Simulation summary

Task: estimate the HSE06+D3 result for Li2Mg2Se3 (space group R-3m).
Answer: net moment 0.00 μB/atom